{"formula": "USbAs", "sg": "P4/nmm", "xc": "r2SCAN", "ε″ (interband, 3 eV)": 13, "ε″ (interband, 5 eV)": 10}
{"formula": "CoCrF6 (cobalt chromium fluoride)", "sg": "P-1", "case": "absolute temperature 600 K", "xc": "r2SCAN+U", "size of cubic forces relative to harmonic forces in per cent for classical thermal motion": 27, "percentage contribution of four-phonon processes to the scattering of heat-carrying phonons": 14, "coherences' conductivity κC as a percentage of total lattice thermal conductivity": 14}
{"formula": "orthorhombic antimony(III) selenide", "sg": "Pnma", "case": "electron transport", "xc": "HSE06 + spin-orbit coupling", "thermoelectric power (TEP) at 300 K with doping of 1e+18 per cubic centimetre [μV/K]": -500, "thermoelectric power (TEP) at 300 K with doping of 1e+19 per cubic centimetre [μV/K]": -304, "thermoelectric power (TEP) at 300 K with doping of 1e+20 per cubic centimetre [μV/K]": -125, "thermoelectric power (TEP) at 300 K with doping of 1e+21 per cubic centimetre [μV/K]": -22}
{"formula": "Y3PTe2", "sg": "P-3m1", "xc": "HSE06", "remark": "doubtful: it includes the strain energy of another functional's geometry", "formation enthalpy [eV atom⁻¹]": -1.70}
{"formula": "Cd3Te2S", "sg": "P3m1", "xc": "r2SCAN+rVV10 and r2SCAN", "directionally averaged high-frequency permittivity": 7.12}
{"formula": "CsKAgBr3", "sg": "P21/m", "xc": "r2SCAN+rVV10", "number of electrons in occupied 4p states per Br atom": 5.7, "VBM-referenced center of mass of the occupied Br 4p partial DOS [eV]": -1.14}
{"formula": "LiYGe2O6", "sg": "C2/c", "xc": "r2SCAN", "main component Vzz of the EFG tensor at Li [×10²¹ V/m²]": -0.24, "electric field gradient asymmetry η at the lithium nucleus": 0.19, "magnitude of the Li quadrupole coupling constant [MHz]": 0.230, "highest NQR transition frequency for Li [MHz]": 0.115, "main component Vzz of the EFG tensor at Y [×10²¹ V/m²]": 6.83, "electric field gradient asymmetry η at the yttrium nucleus": 0.80}
{"formula": "C10H17", "sg": "P-1", "case": "(-121) surface", "xc": "r2SCAN+rVV10", "surface energy γ [J/m²]": 0.11}